Computed values

formula & symmetry & theory & density of states N(E) averaged over approximately EF ± 0.2 eV [states/eV per atom] \\
\hline
BaRh2Ge2 & I4/mmm, no. 139 & DFT-r2SCAN & 0.242 \\